Simulation summary

Compound	Space group	Theory	Volume per atom [Å³ per atom]
BiTeSe	C2/m	r2SCAN	34.4